{"formula": "rhombohedral MgCd2GeTe2Se2", "sg": "R3m, No. 160", "xc": "MPB, on r2SCAN+rVV10 with the gap of HSE06", "minimum waveguide pitch (two guides, λ = 1550 nm) [nm]": 1019}